DFT results

Ti3WC4 (space group R-3m) was studied in r2SCAN meta-GGA, where its energy above the ground-state hull equals 57 meV/atom, its cohesive energy equals 7.31 eV per atom, its DOS at the Fermi level equals 0.23 per eV per atom, its bare electronic specific heat coefficient γ equals 4.24 mJ/(mol K²), its volumetric mass density equals 7.67 g/cm3 and its heat of formation with spin-orbit effects included equals -0.741 eV per atom.
Within r2SCAN meta-GGA, CaF2-type CoSi2 is found to have a heat capacity Cp at 300 K of 64.8 J/(mol K), a gravimetric heat capacity (T = 300 K) of 0.562 kJ/(kg K) and an electronic contribution to the heat capacity of 0.6 J/(mol K). In the lab, CoSi2 (Fm-3m) shows a heat capacity of 65.47 J/(mol K) (298.15 K).